Computed values

formula	method	remark	result
cubic MgAl2O4(111) with an orthorhombic Ca2SnO4(010) overlayer	r²SCAN+rVV10	-	work of separation (WoS) 2.88 J m-2; shortest interatomic distance across the interface 1.69 Å; interface dipole potential 1.88 eV
I4/mcm W5Si3(100) on Fd-3m TiW(100) [bcc (100)]	r²SCAN+rVV10	-	work of separation (WoS) 4.18 J m-2; shortest interatomic distance across the interface 2.43 Å; V_CPD 0.55 eV
α-SnWO4(010) with a monoclinic MoO2(10-1) overlayer	r²SCAN+rVV10	this method failed a lab check: work of separation	work of separation (WoS) 0.52 J m-2
columbite MgNb2O6(100) with an orthorhombic PtF4(100) overlayer	r²SCAN+rVV10	-	work of separation (WoS) 0.984 J m-2; shortest interatomic distance across the interface 2.00 Å; interface dipole potential 3.62 eV
P6/mmm VB2(10-12) on Pm-3n V3Si(100)	r²SCAN+rVV10	-	work of separation (WoS) 4.57 J m-2; shortest interatomic distance across the interface 2.01 Å; V_CPD 1.44 eV
SiC(110) (F-43m) with a hexagonal WS2(0001) overlayer, fit 3	r²SCAN+rVV10	-	work of separation (WoS) 0.356 J m-2; shortest interatomic distance across the interface 3.16 Å; interface dipole potential -0.0672 eV
Pnnm RuP2(010) on Pnma LaRhO3(110)	r²SCAN+rVV10	-	work of separation (WoS) 1.69 J m-2; shortest interatomic distance across the interface 1.54 Å; interface dipole potential 1.13 eV
cubic CsPbF3(100) with a hexagonal WN(0001) overlayer	r²SCAN+rVV10	this method failed a lab check: work of separation	work of separation (WoS) 1.06 J m-2
chalcopyrite CuAlTe2(001) with a cubic CuI(100) overlayer, fit 3	r²SCAN+rVV10	-	interfacial separation energy per unit area 1.20 J m-2; shortest interatomic distance across the interface 2.51 Å; interface dipole energy 0.15 eV
orthorhombic NiSi(001) with a hexagonal VB2(10-11) overlayer	r²SCAN+rVV10	-	work of separation (WoS) 2.90 J m-2; shortest interatomic distance across the interface 2.04 Å; V_CPD 0.11 eV
cubic SrTiO3(110) with a rhombohedral LiRhO2(0001) overlayer	r²SCAN+rVV10	-	work of separation (WoS) 0.937 J m-2; shortest interatomic distance across the interface 1.81 Å; interface dipole potential -1.17 eV
α-Ti3SiC2(0001) with a γ′-Cu3Al(100) overlayer	r²SCAN+rVV10	-	work of separation (WoS) 4.05 J m-2; shortest interatomic distance across the interface 2.53 Å; V_CPD 0.0682 eV